{"compound": "orthorhombic Nb2O5", "space_group": "P212121, no. 19", "method": "r²SCAN", "largest linear electro-optic coefficient [pm/V]": 3.56, "(n³r)_max [pm/V]": 36.5, "maximum electro-optic figure of merit n³r/ε (ε along the field) [pm/V]": 1.45}